DFT results

When v_Be⁰ in hexagonal SrBe₃O₄ in P6̄2c (in the beryllium-rich limit) is calculated with r2SCAN, the defect formation energy is 8.41 eV.
We ran SevenNet-0 (machine-learned potential) on v_O⁰ (site 2 of 2) in orthorhombic ordered Mg₀.₅Zn₀.₅O in Pmc2₁ (32-atom supercell, referenced to the pure elements) and found that its defect formation energy is 5.47 eV.
We ran PBEsol on v_B⁰ in tetragonal W₂B in I4/mcm (24-atom supercell, W-rich conditions) and found that its defect formation energy is 1.14 eV.
We ran PBEsol on As_P⁰ (site 3 of 4) in monoclinic In₅AlP₄As₂ in Pm (24-atom supercell, referenced to the pure elements) and found that its defect formation energy is 0.09 eV.
When a neutral O vacancy (site 4 of 6) in Ca4LuB3O10 in Cm (36-atom cell, from the pure elements) is calculated with MACE-MPA-0 (machine-learned potential), the defect formation energy is 6.52 eV.
We ran PET-OMat-S (machine-learned potential) on Sn_Si⁰ (site 2 of 5) in orthorhombic SnSi₁₁ in C222 (48-atom supercell, Si-rich conditions) and found that its defect formation energy is -0.11 eV.
We ran r2SCAN on a neutral Br-on-S antisite (3-fold site) in MgMnBi2S4Br2 in C2/m (30-atom cell, from the pure elements) (remark: not the ground state) and found that its defect formation energy is 0.80 eV.
We ran LDA on Seᵢ⁰ in monoclinic ScSb₃Se₃Te₃ in Cm (30-atom supercell, referenced to the pure elements) (remark: doubtful: it includes the strain energy of another functional's geometry) and found that its defect formation energy is 0.93 eV.